DFT results

Crystal & Space group & Functional & ε2^inter(0.5 eV) & ε2^inter(0.75 eV) & ε2^inter(1 eV) & ε2^inter(1.25 eV) & ε2^inter(1.5 eV) & ε2^inter(2 eV) \\
\hline
Ba-Mg-Zn compound BaMg3Zn & P21/m & DFT-r2SCAN & 73 & 51 & 39 & 33 & 26 & 16 \\